DFT results

When Mg7BeC16 in Immm (large pair separation) is calculated with mBEEF (remark: doubtful: it includes the strain energy of another functional's geometry), the pairwise interaction energy ΔE_int (positive = repulsive) is 1.667 eV.